DFT-r2SCAN gives MgC2 (magnesium carbide) [P42/mnm, #136] a unit cell volume (Z = 2) of 76.44 Å³.
r2SCAN+rVV10 predicts that RbMnUS3 (rubidium manganese uranium sulfide) [Cmcm, #63] has a volume of the conventional unit cell of 619.2 Å³ and a number of atoms in the cell of 24.
PBE+U predicts that GdRhPdSi2 [P4/nmm] has a volume of the unit cell (10 atoms) of 171.8 Å³.
r2SCAN+rVV10 predicts that Ba2CdO2Br2 [C2/m] has a volume of the unit cell (14 atoms) of 356.2 Å³.
rev-vdW-DF2 gives Hf2TaGe4Si2 [C222, #21] a unit cell volume (18 atoms) of 304.2 Å³ and a volume per atom of 16.90 Å³.
DFT-r2SCAN predicts that Li3DyMg4 intermetallic [Im-3m, #229] has a unit cell volume of 384.2 Å³ and a number of atoms in the cell of 16.
PET-OMat-S (machine-learned potential) predicts that Mg2AuSn intermetallic [P4/mmm, #123] has a unit cell volume of 84.46 Å³ and a number of atoms in the cell of 4.
DFT-r2SCAN gives Mn2Fe3Ge3 [P63/mmc] a volume of the unit cell of 638.9 Å³, a number of formula units Z of 6 and a volume per atom of 13.31 Å³.